Calculated properties

Calculations on Cu2CdSnTe3S(11-1) surface in #8 (Cu-terminated, with Te beneath and, on the other side, Te-terminated, with Sn beneath) with r2SCAN+rVV10 yield a mean E_surf of 0.56 J/m² and an average isotropic surface stress (positive = tensile) of 0.5 N/m. Calculations on KAgSeO4 in #159 with r2SCAN yield a Vzz at the Se nucleus of -1.22 ×10²¹ V/m² and a Se-site field-gradient asymmetry parameter of 0.00.